Simulation summary

Within r²SCAN+SOC, electrons in Sn2SeS in Pmn21 (remark: The undoped crystal's own electrons and holes change the coefficient by 10 μV/K or more up to 10¹⁸ per cm³ at 900 K, and the second set's often at heavier doping and lower temperature too. Those values hang on the gap, and on giving electrons and holes the same relaxation time. r2SCAN usually makes a gap too narrow. HSE06 gives these bands a gap of 1.01 eV) is found to have a Seebeck coefficient at 600 K (doping 1e+18 per cm³) of -499 μV/K, a Seebeck coefficient at 600 K (doping 1e+19 per cm³) of -307 μV/K, a Seebeck coefficient at 600 K (doping 1e+20 per cm³) of -163 μV/K and a Seebeck coefficient at 600 K (doping 1e+21 per cm³) of -76 μV/K.

Ir (111) (Fm-3m) on top of PbO (100) (Pbcm) was studied in r²SCAN+rVV10 (remark: this method failed a lab check: work of separation), where its work of separation equals 1.22 J/m².